At the HISS level, Ag1 La5 S8 (F4̄3m) shows a unit-cell volume (56 atoms) of 1700 Å³.